DFT results

Q: What does band alignment in G0W0 (on r²SCAN's bands) give for the (0001) surface of LiGaP2S6 (space group P312)?
A: The surface G0W0 ionization potential is 7.40 eV and the G0W0 electron affinity of the most stable surface is 4.57 eV.

Q: What does band alignment in G0W0 (on r²SCAN's bands) give for the (010) surface of BaHg2CdS4 (space group I222)?
A: The surface G0W0 ionization potential is 7.61 eV and the G0W0 electron affinity of the most stable surface is 4.97 eV.